Formula; Symmetry; Method; Width of hyperbolic range [eV]; Mean interband ε2 from 800 to 2500 nm
Sr2Pd2Ag3; C2/m; DFT-r2SCAN; 0.00; 28
hafnium indium boride Hf5In3B; No. 193; DFT-r2SCAN; 0.00; 33
Nd-Ni-Cd compound Nd2Ni2Cd; No. 127; DFT-r2SCAN; 0.00; 48
Sr-Pt-Cu-In compound SrPtCuIn5; No. 44; DFT-r2SCAN; 0.00; 44
Nb-Rh-Pd compound Nb14RhPd; No. 65; DFT-r2SCAN; 0.00; 69
TaSe2; R-3m; r²SCAN+rVV10; 0.45; 13
Y2Ag2Zn15; R-3m; DFT-r2SCAN; 0.00; 49
LaMg2Rh2; I4/mmm; DFT-r2SCAN; 0.00; 30
Y3RhIr2ZnIn2; No. 38; DFT-r2SCAN; 0.00; 47
Y-Ni-Rh compound YNi4Rh; No. 65; DFT-r2SCAN; 0.00; 48
gold zinc antimonide AuZnSb2; No. 8; DFT-r2SCAN; 0.00; 41
Zr-Pd-Cu compound ZrPd9Cu2; No. 123; DFT-r2SCAN; 0.00; 54
Ti-Cu-Zn compound Ti2Cu4Zn; No. 71; DFT-r2SCAN; 0.00; 47
Y-Zn-Sn compound Y2Zn2Sn; No. 65; DFT-r2SCAN; 0.00; 22
Sr-Mg-Zn compound SrMg5Zn2; No. 71; DFT-r2SCAN; 0.00; 35
Ca-Pd-Pt compound Ca5PdPt2; No. 140; DFT-r2SCAN; 0.00; 30
Pd-Ag-Al compound PdAgAl2; No. 123; DFT-r2SCAN; 0.00; 9.9
Sc-Pt-In compound Sc2Pt2In; No. 127; DFT-r2SCAN; 0.00; 45
barium gold indium germanide Ba3AuIn3Ge2; No. 189; DFT-r2SCAN; 0.00; 31
Fe2Co4GaSi; R-3m; DFT-r2SCAN; 0.00; 5.9
Mg-Zn-Ga compound Mg6ZnGa; No. 139; DFT-r2SCAN; 0.00; 57
scandium silver germanide ScAgGe2; No. 123; DFT-r2SCAN; 0.00; 47
Sr-Au-Zn-Al compound Sr2Au3Zn4Al; No. 115; DFT-r2SCAN; 0.00; 37
La4SbP2Se; No. 10; r²SCAN+rVV10; 0.00; 1.3